DFT results

triclinic Sr₃Ge₂B₆O₁₆ in P1̄, no. 2, Li_Sr defect, 1a site (0, 0, 0), most favorable growth conditions for the defect by r2SCAN with HSE06 band edges (remark: further charges may be stable) -> E_form (EF at midgap) 0.62 eV